[GGA-PBE] GaSc3N4 (space group Cm): cell volume V = 210.6 Å³, number of formula units Z = 2